Ti$_4$MnSb$_2$ in I4/mcm was studied in DFT-r2SCAN, where its DOS at the Fermi level equals 0.41 per eV per atom.
Within DFT-r2SCAN, ordered Hf$_{0.5}$Ti$_{1.5}$As in I4mm is found to have a DOS at the Fermi level of 0.50 per eV per atom.
La$_2$Co$_2$Sn in Cmmm was studied in DFT-r2SCAN, where its DOS at the Fermi level equals 0.62 per eV per atom.
Within DFT-r2SCAN, CaPtAl6 in P4/mmm is found to have a DOS at the Fermi level of 0.31 per eV per atom.
Sc$_3$Ag in Immm was studied in DFT-r2SCAN, where its DOS at the Fermi level equals 1.08 per eV per atom.
Sc$_5$Au$_4$Sn in P4/mmm was studied in DFT-r2SCAN, where its DOS at the Fermi level equals 0.67 per eV per atom.
LiPaZrSe$_4$ in Imma was studied in r²SCAN+rVV10, where its DOS at the Fermi level equals 0.43 per eV per atom.
HfPtCu in Cmcm was studied in DFT-r2SCAN, where its DOS at the Fermi level equals 0.36 per eV per atom.
Within r²SCAN+rVV10, Na$_2$CuAuTe$_2$ in P-6m2 is found to have a DOS at the Fermi level of 0.010 per eV per atom.
Ba5RhI5 in C2/m was studied in r²SCAN+rVV10, where its DOS at the Fermi level equals 0.32 per eV per atom.
Tl2RhCl6 in R-3 was studied in r²SCAN+rVV10, where its DOS at the Fermi level equals 0.54 per eV per atom.
V2Mo3Cr2 in C2/m was studied in DFT-r2SCAN, where its DOS at the Fermi level equals 0.38 per eV per atom.
Sr$_2$Pd$_4$AgSb$_3$ in P-4m2 was studied in DFT-r2SCAN, where its DOS at the Fermi level equals 0.44 per eV per atom.
Within DFT-r2SCAN, Cr$_3$Ni$_{12}$Cu in P4/mmm is found to have a DOS at the Fermi level of 1.01 per eV per atom.
Within r²SCAN+U, VO$_2$Te in C2/m is found to have a DOS at the Fermi level of 0.31 per eV per atom.
Within DFT-r2SCAN, Fe5Co6Ge in Immm is found to have a DOS at the Fermi level of 0.26 per eV per atom.
Within DFT-r2SCAN, Hf2Ti4Au3C3 in C2/c is found to have a DOS at the Fermi level of 0.60 per eV per atom.
MnInGaS$_4$ in R3m was studied in r²SCAN+rVV10, where its DOS at the Fermi level equals 0.13 per eV per atom.
Ca4MnTa3N8 in R-3m was studied in DFT-r2SCAN, where its DOS at the Fermi level equals 0.25 per eV per atom.
MnFe in C2/m was studied in DFT-r2SCAN, where its DOS at the Fermi level equals 0.60 per eV per atom.
Zr$_6$TiPd in I4/mmm was studied in DFT-r2SCAN, where its DOS at the Fermi level equals 0.97 per eV per atom.
In$_2$RhS$_4$ in Imma was studied in DFT-r2SCAN, where its DOS at the Fermi level equals 0.29 per eV per atom.
Within DFT-r2SCAN, YPd$_3$Ga$_2$ in P6$_3$/mmc is found to have a DOS at the Fermi level of 0.39 per eV per atom.
Within r²SCAN+rVV10, La$_2$RhTe in P2$_1$/m is found to have a DOS at the Fermi level of 0.47 per eV per atom.
SrCaMgZn in P4mm was studied in DFT-r2SCAN, where its DOS at the Fermi level equals 0.76 per eV per atom.
LaCoIn$_5$ in P4/mmm was studied in DFT-r2SCAN, where its DOS at the Fermi level equals 0.44 per eV per atom.
Within DFT-r2SCAN, Sc$_6$Mn$_2$In in Immm is found to have a DOS at the Fermi level of 0.87 per eV per atom.
Within DFT-r2SCAN, auricupride (Cu$_3$Au) is found to have a DOS at the Fermi level of 0.26 per eV per atom.
La$_3$SbS$_2$ in Immm was studied in r²SCAN+rVV10, where its DOS at the Fermi level equals 0.47 per eV per atom.
Within DFT-r2SCAN, Cr$_4$SbSe$_8$ in R-3m is found to have a DOS at the Fermi level of 0.40 per eV per atom.
Within DFT-r2SCAN, Fe2PSe3 in Pm is found to have a DOS at the Fermi level of 0.084 per eV per atom.
Ta$_5$MnRu$_4$ in P4/mmm was studied in DFT-r2SCAN, where its DOS at the Fermi level equals 0.77 per eV per atom.